Calculated properties

At the PBEsol level, C2 Si1 V1 in P6<sub>3</sub>mc shows a unit cell volume (Z = 2) of 86.85 Å³ and a volume per atom of 10.86 Å³.
According to r2SCAN, Hf2 Pb2 Ru1 in I4/mmm has a unit cell volume (Z = 2) of 232.5 Å³.
According to r2SCAN, Cs1 In1 S2 in R-3m has a unit-cell volume (hexagonal axes) of 325.2 Å³, a number of formula units Z of 3 and a volume per atom of 27.10 Å³.
At the PBEsol level, Ga1 Ge1 V4 in P4/mmm shows a unit-cell volume of 80.79 Å³ and a number of atoms in the cell of 6.
According to r2SCAN+rVV10, P2 S7 Ti1 in C2 has a volume of the unit cell of 500.0 Å³ and a number of atoms in the cell of 20.
At the PBEsol level, Ge3 Ru1 Y1 in I4mm shows a volume of the unit cell (Z = 2) of 185.9 Å³ and a volume per atom of 18.59 Å³.
According to r2SCAN, Ni3 Pb4 Pd1 Pt4 in I4mm has a cell volume V of 426.1 Å³, a number of atoms in the cell of 24 and a volume per atom of 17.75 Å³.
At the r2SCAN+rVV10 level, As2 Ba1 La1 S6 in P2<sub>1</sub>/c shows a unit cell volume (40 atoms) of 984.0 Å³ and a volume per atom of 24.60 Å³.
At the r2SCAN level, CsYS2 in R-3m shows a conventional cell volume (hexagonal axes) of 349.9 Å³ and a number of atoms in the cell of 12.
According to PET-OMat-S (machine-learned potential), NaLiNbSe2 in P3m1 has a unit-cell volume (Z = 1) of 112.3 Å³ and a volume per atom of 22.46 Å³.
According to r2SCAN, Mg1 O2 Zn1 in Cmmm has a volume of the conventional unit cell of 197.5 Å³, a number of atoms in the cell of 16 and a volume per atom of 12.35 Å³.
According to r2SCAN+rVV10, Ga2SnTe3 in R3m has a volume of the unit cell (hexagonal axes) of 585.7 Å³ and a number of atoms in the cell of 18.
According to r2SCAN, V3Co2Rh3 in Pmmm has a unit cell volume of 101.8 Å³, a number of formula units Z of 1 and a volume per atom of 12.72 Å³.
At the PBE level, B2 Ge1 Mn1 V4 in I4/mcm shows a unit cell volume of 356.8 Å³, a number of atoms in the cell of 32 and a volume per atom of 11.15 Å³.
At the PBEsol level, Ag1 Cs1 O1 in I4/mmm shows a unit cell volume (Z = 8) of 626.6 Å³.
According to r2SCAN, HfTaGa in Ima2 has a unit cell volume of 215.8 Å³ and a number of atoms in the cell of 12.
At the r2SCAN level, Li13Pd3 in P4/mmm shows a volume of the conventional unit cell (Z = 1) of 255.7 Å³.
At the SCAN+rVV10 level, Hf3AuAl3Si2 in P-62m shows a cell volume V (Z = 1) of 148.9 Å³ and a volume per atom of 16.55 Å³.
According to PET-OMat-S (machine-learned potential), Hf1 Se4 Zr1 in R-3m has a unit cell volume (hexagonal axes) of 401.1 Å³ and a number of formula units Z of 3.
According to PET-OMat-S (machine-learned potential), CrCoB8 in C2/m has a unit cell volume (Z = 2) of 148.4 Å³.
According to r2SCAN, Mn1 N1 Nb1 in P4/nmm has a unit-cell volume of 70.14 Å³, a number of formula units Z of 2 and a volume per atom of 11.69 Å³.
At the WC level, Ge1 Si2 Sn1 in Pmm2 shows a cell volume V of 95.77 Å³, a number of formula units Z of 1 and a volume per atom of 23.94 Å³.
At the PBEsol level, bcc iron shows a conventional cell volume (2 atoms) of 21.66 Å³.
At the r2SCAN level, La7 Mg2 N8 in R-3m shows a unit cell volume (hexagonal axes) of 902.2 Å³ and a number of atoms in the cell of 51.
At the r2SCAN+rVV10 level, CsCd4As3 in P4/mmm shows a volume of the conventional unit cell of 218.2 Å³ and a number of atoms in the cell of 8.
At the r2SCAN+rVV10 level, selenium(IV) oxide in Ama2 shows a cell volume V (12 atoms) of 166.9 Å³ and a volume per atom of 13.91 Å³.
According to PBEsol, Ag1 Na2 O2 Rb1 in I4/mmm has a volume of the unit cell (12 atoms) of 216.1 Å³ and a volume per atom of 18.01 Å³.
At the PBEsol level, Fe1 Hf1 Mn1 Rh1 in F-43m shows a cell volume (Z = 4) of 225.1 Å³ and a volume per atom of 14.07 Å³.
At the PET-OMAD-S+D3(BJ) (machine-learned potential) level, Mo1 S4 W1 in P-6m2 shows a unit cell volume of 98.37 Å³ and a number of atoms in the cell of 6.
At the r2SCAN level, Au9 In1 Sn2 in P-6m2 shows a volume of the conventional unit cell (Z = 1) of 249.6 Å³.
According to PET-MAD-S 1.6 (machine-learned potential), Br3 Cl3 Cs2 Pb1 Sn1 in Pm has a cell volume V of 371.3 Å³, a number of atoms in the cell of 10 and a volume per atom of 37.13 Å³.
According to r2SCAN, Pt4SiGe in Pmn21 has a unit cell volume of 182.7 Å³ and a number of formula units Z of 2.